First-principles data

## SrPdP (P-6m2)
PBEsol+DMFT results
maximum PM-phase persistent d-shell moment: 0.017 μ_B
max. d-shell μ_inst: 0.671 μ_B
quasiparticle mass renormalization: 1.017

## cubic Tl2RhF6 (Fm-3m, No. 225), uniaxial [110] strain of -3%
PBEsol+DMFT results
maximum PM-phase persistent d-shell moment: 0.056 μ_B
max. d-shell μ_inst: 0.945 μ_B
quasiparticle mass renormalization: 1.008